Simulation summary

crystal; symmetry; case; functional; result
ordered Sn0.375Ge0.25Si0.375; Cm; -; hybrid DFT (HSE06); mean atomic volume 26 Å3/atom
AgRuO4; I4_1/a; -; DFT (r2SCAN); formation energy from the elements -0.7 eV atom⁻¹
K2BiHCl6; P1; -; r²SCAN+rVV10; formation energy from the elements -1.5 eV atom⁻¹
Na2LaTmTe4; P2/m; -; r²SCAN+rVV10; "electron density-of-states effective mass 0.88 m_0; effective density of states at the conduction band edge at 300 K 2.1e+19 cm⁻³; energy separation between the two lowest conduction bands 0.05 eV; valence-band hole effective mass 0.74 m_0; valence-band density-of-states effective mass 1.1 m_0; effective DOS Nv (T = 300 K) 2.9e+19 cm⁻³"
TiMnPtAl; F-43m; calculated at 600 K; DFT (r2SCAN); "Λ_median of heat-carrying phonons 37 nm; median vg of heat-carrying phonons 3.0 km s⁻¹; κ-weighted median phonon relaxation time 10 ps"
ordered RbI0.6Br0.4; C2/m; -; r²SCAN+rVV10; "effective electron mass in the c direction 0.36 m_0; me* (⊥ bc) 0.37 m_0; electron effective mass me* along the b direction 0.37 m_0"
Sr2MnHfO6; I4/m; -; r²SCAN+U; calculated density 6.83 g/cc
Ba5Mn3O12F; P63/m; -; r²SCAN+U; mean atomic volume 17 Å3/atom